compound, symmetry, method, result
orthorhombic Si, "Cmcm, no. 63", hybrid DFT (HSE06), unit cell volume (4 atoms) 59.49 Å³
orthorhombic C₃H₆P₂O₃, "Pmn2₁, no. 31", r²SCAN+D4, unit cell volume (28 atoms) 300.4 Å³
rhombohedral Ba1 C2 Mg1 N4, "R3̄m, no. 166", PET-OMat-S (machine-learned potential), unit-cell volume (hexagonal axes) 382.1 Å³; number of atoms in the cell 24
B2 HfRu, Pm-3m, r²SCAN+D3, volume of the unit cell (2 atoms) 33.32 Å³
tetragonal Ag1 Cu8, "I4/mmm, no. 139", DFT (r2SCAN), volume of the conventional unit cell (18 atoms) 218.9 Å³
orthorhombic C1 Cr8 N3, "C222, no. 21", DFT (PBEsol), volume of the conventional unit cell (Z = 2) 225.0 Å³; volume per atom 9.375 Å³
tetragonal Zn8 Zr1, "I4/mmm, no. 139", DFT (r2SCAN), cell volume 272.2 Å³; number of atoms in the cell 18
monoclinic Al1 Ga1 N1 Sb1, "P2/m, no. 10", DFT (PBEsol), cell volume (8 atoms) 167.3 Å³